WSn₄O₁₁ (P-1, triclinic) / r2SCAN, harmonic, at constant volume / r2SCAN harmonic phonon heat capacity at 298 K 291 J/(mol K)
Nb4AlC2 (P63/mmc) / r2SCAN, harmonic, at constant volume / r2SCAN harmonic phonon heat capacity at 298 K 138.6 J/(mol K)
Pd₈YCa₇ (Pm-3m, cubic) / r2SCAN, harmonic, at constant volume / r2SCAN harmonic phonon heat capacity at 298 K 386 J/(mol K)
Au₃Ca₈Si₁₂ (Amm2, orthorhombic) / r2SCAN, harmonic, at constant volume / r2SCAN harmonic phonon heat capacity at 298 K 518 J/(mol K)
SnThN (P4/nmm, tetragonal) / r2SCAN+rVV10, harmonic, at constant volume / r2SCAN harmonic phonon heat capacity at 298 K 65.4 J/(mol K)
BNSe (P2₁, monoclinic) / r2SCAN+rVV10, harmonic, at constant volume / r2SCAN harmonic phonon heat capacity at 298 K 43.2 J/(mol K)
Mg₂BaSb₂ (P-3m1, trigonal) / r2SCAN, harmonic, at constant volume / r2SCAN harmonic phonon heat capacity at 298 K 119.0 J/(mol K)
SrC2-II (C2/c) / r2SCAN+rVV10, harmonic, at constant volume / r2SCAN harmonic phonon heat capacity at 298 K 61.2 J/(mol K)
K3Au7 (Cmmm) / r2SCAN, harmonic, at constant volume / r2SCAN harmonic phonon heat capacity at 298 K 245 J/(mol K)
InScSe₂ (P6₃/mmc, hexagonal) / r2SCAN+rVV10, harmonic, at constant volume / r2SCAN harmonic phonon heat capacity at 298 K 96.0 J/(mol K)
In₂Pt₂Sc (P6₃/mmc, hexagonal), element: Sc / r2SCAN, harmonic, at constant volume / r2SCAN harmonic phonon heat capacity at 298 K 121.0 J/(mol K)
Zn₂Ba₃As₄ (C2/m, monoclinic) / r2SCAN+rVV10, harmonic, at constant volume / r2SCAN harmonic phonon heat capacity at 298 K 217.8 J/(mol K)
Ga2Al2Hf3Sn2O16 (C2/m) / r2SCAN, harmonic, at constant volume / r2SCAN harmonic phonon heat capacity at 298 K 458 J/(mol K)
Ag2ZnSiTe4 (I-4) / r2SCAN+rVV10, harmonic, at constant volume / r2SCAN harmonic phonon heat capacity at 298 K 190.4 J/(mol K)
CsCl-type rubidium iodide (RbI) / r2SCAN+rVV10, harmonic, at constant volume / r2SCAN harmonic phonon heat capacity at 298 K 49.6 J/(mol K); vs measured: RbI (Fm-3m): heat capacity = 51.6 J/(mol K) (283 K)
Zn₂MgS₃ (Cmc2₁, orthorhombic) / r2SCAN+rVV10, harmonic, at constant volume / r2SCAN harmonic phonon heat capacity at 298 K 133.2 J/(mol K)
AlZn₂Cu₆ (Immm, orthorhombic) / r2SCAN, harmonic, at constant volume / r2SCAN harmonic phonon heat capacity at 298 K 211.5 J/(mol K)
TaHfC (Pnma, orthorhombic) / r2SCAN, harmonic, at constant volume / r2SCAN harmonic phonon heat capacity at 298 K 60.6 J/(mol K)
SmNiGa (P-62m), element: Ni / r2SCAN, harmonic, at constant volume / r2SCAN harmonic phonon heat capacity at 298 K 72.3 J/(mol K)
HfTiN (Cmmm) / r2SCAN, harmonic, at constant volume / r2SCAN harmonic phonon heat capacity at 298 K 60.9 J/(mol K)
beta-AlGaO₃ / r2SCAN, harmonic, at constant volume / r2SCAN harmonic phonon heat capacity at 298 K 85.0 J/(mol K)
AlVNi₂ (Fm-3m, cubic) / r2SCAN, harmonic, at constant volume / r2SCAN harmonic phonon heat capacity at 298 K 91.2 J/(mol K)
SnCd₇Mg₁₆Te₈Se₁₆ (Pm, monoclinic) / r2SCAN, harmonic, at constant volume / r2SCAN harmonic phonon heat capacity at 298 K 1128 J/(mol K)
Al₂CS (P-3m1, trigonal) / r2SCAN+rVV10, harmonic, at constant volume / r2SCAN harmonic phonon heat capacity at 298 K 72.0 J/(mol K)